Simulation summary

Crystal; Symmetry; Method; Result
Cs5AuBi2; No. 166; r2SCAN meta-GGA; "unit cell volume (hexagonal axes, 24 atoms) 1151 Å³; volume per atom 47.97 Å³"
ZnLaScCd; No. 216; HSE06 hybrid DFT; unit cell volume (Z = 4) 400.2 Å³
PbMg(CO3)2; No. 155; r2SCAN meta-GGA; unit cell volume (hexagonal axes, 30 atoms) 351.3 Å³
AuSn; No. 139; SG4; "unit cell volume 89.32 Å³; number of atoms in the cell 4; volume per atom 22.33 Å³"